DFT results

1. AgHg2AlTe4 in I-42m, self-trapped hole: r²SCAN+rVV10 (remark: no self-trapped carrier was found) trapping energy 0.00 eV
2. BeCd4Se3Te2 in Imm2, no. 44, 1 GPa: PET-OMat-S (machine-learned potential) volume 29 Å³ per atom
3. Sr2CaSnH2 in Cmcm, no. 63: r²SCAN+rVV10 shifted to the HSE06 gap refractive index at long wavelengths 3.34, electronic permittivity 11.1, refractive index at 589 nm 2.82, birefringence at long wavelengths 0.302, birefringence at 589 nm 1.232, onset of direct absorption at 1 per μm 0.98 eV
4. iron thiochromite in C2/m, no. 12, 12 GPa: HSE03 calculated band gap 0.0 eV